First-principles data

HSE06 run on normal spinel MgAl2O4 finished: cell volume V = 526.9 Å³, number of atoms in the cell = 56, volume per atom = 9.408 Å³
r²SCAN run on monoclinic CsKSr2STe2 (space group Cm) finished: cell volume V (Z = 2) = 567.2 Å³
r²SCAN run on L11 PtCu finished: cell volume V (hexagonal axes) = 81.66 Å³, number of formula units Z = 3
PBEsol run on monoclinic MgZnSi2O6 (space group C2/c) finished: cell volume V (40 atoms) = 562.0 Å³, volume per atom = 14.05 Å³